crystal  symmetry  method  result
α-NiS  P63/mmc  DFT (PBEsol)  unit cell volume 51.08 Å³; number of formula units Z 2
Hf8Ga2SiGe  P422  BEEF-vdW  volume of the conventional unit cell (12 atoms) 233.5 Å³
PuNi2Ge2  I4/mmm  DFT (r2SCAN)  volume of the conventional unit cell 163.1 Å³; number of formula units Z 2
Lu3O4  C2/m  r2SCAN+rVV10  volume of the unit cell 385.8 Å³; number of formula units Z 4